First-principles data

compound & space group & theory & remark & net moment per formula unit [μB] \\
\hline
CuEuFTe & P4/nmm & r2SCAN+rVV10 & the magnetic order is undecided & 7.0 \\
Pb3S2Br2 & C2/m & optB86b-vdW & - & 0.00 \\
LiNb3O8 & P21/c & HSE06 & - & 0.00 \\
In$_{2}$O$_{9}$Sc$_{4}$ & P-1 & r2SCAN+rVV10 & - & 0.00 \\
C$_{3}$WY$_{3}$ & Cmcm & r2SCAN & - & 0.50 \\
Al8SbAs7 & F-43m & HSE06 & - & 0.00 \\
Ge$_{4}$Ir$_{4}$K$_{3}$ & I-43m & r2SCAN+rVV10 & - & 0.00 \\
F$_{6}$GaLu & Fm-3m & r2SCAN0 & - & 0.00 \\
CrLi$_{5}$Mn$_{3}$P$_{4}$ & Cm & r2SCAN & - & 0.00 \\
Ca$_{2}$Ga$_{2}$S$_{5}$ & P-3m1 & r2SCAN+rVV10 & - & 0.00 \\
Cl$_{4}$CuRb$_{2}$ & Cmce & PBE+D3 & in its own antiferromagnetic order & 0.00 \\
Br$_{4}$Cs$_{2}$F$_{2}$Ta & C2/m & r2SCAN+rVV10 & - & 0.00 \\
BaCu3Ga5 & I4mm & r2SCAN & - & 0.00 \\
Ba$_{2}$Fe$_{2}$N$_{3}$Na & C2/c & r2SCAN & - & 0.00 \\
MoS$_{4}$V & P-6m2 & r2SCAN+rVV10 & - & 0.93 \\
Fe$_{3}$GaTe$_{2}$ & P6$_{3}$/mmc & r2SCAN+rVV10 & the magnetic order is undecided & 7.22 \\